Computed values

[DFT (r2SCAN)] zinc cadmium indium sulfide ZnCd4In2S8 (space group I-4m2): volume of the unit cell = 741.3 Å³, number of formula units Z = 2
[DFT (PBE)] sodium oxide (space group Fm-3m): volume of the unit cell (12 atoms) = 174.9 Å³
[DFT (PBEsol)] lead tin telluride Pb3SnTe4 (space group R-3m): volume of the unit cell (hexagonal axes) = 788.3 Å³, number of atoms in the cell = 24
[MACE-MPA-0 (machine-learned potential)] WSiC2 (space group P3m1): volume of the unit cell (16 atoms) = 183.0 Å³
[SevenNet-l3i5 (machine-learned potential)] tetragonal BaTiO3 (space group P4mm): volume of the unit cell = 67.28 Å³, number of formula units Z = 1
[hybrid DFT (HSE06)] titanium zirconium vanadium germanide Ti2ZrVGe2 (space group P-4m2): volume of the unit cell (6 atoms) = 100.2 Å³
[r2SCAN+rVV10] calcium magnesium fluoride CaMgF4 (space group C2/c): volume of the unit cell = 289.0 Å³, number of formula units Z = 4, volume per atom = 12.04 Å³
[DFT (r2SCAN)] Li2MnO3 (space group Immm): volume of the unit cell (Z = 2) = 95.52 Å³
[MS2] CuBiNF (space group P3m1): volume of the unit cell = 66.08 Å³, number of formula units Z = 1
[RPBE] A15 GaMo3 (space group Pm-3n): volume of the unit cell (8 atoms) = 124.2 Å³
[DFT (r2SCAN)] Ga2InP2Sb (space group Cm): volume of the unit cell = 295.6 Å³, number of formula units Z = 2
[PET-OMat-S (machine-learned potential)] hafnium gold sulfide Hf4AuS8 (space group F-43m): volume of the unit cell (Z = 4) = 1169 Å³